First-principles data

DFT (PBEsol) gives orthorhombic RbKPdBr4 (No. 47) (+2.25% shear strain between [001] and [100]) a strain energy of 0.357 meV per atom and a shearing stress of 0.146 GPa.